Computed values

* monoclinic copper cadmium chloride CuCd₂Cl₆ (space group C2/m): r2SCAN+rVV10 hole effective mass along b 0.74 m_e, effective mass of holes in the a direction 3.0 m_e
* rhombohedral rubidium sodium aluminum chloride RbNaAl₂Cl₈ (space group R3̄): r2SCAN+rVV10 hole effective mass in the ab plane 13 m_e, hole effective mass along the c axis 7.4 m_e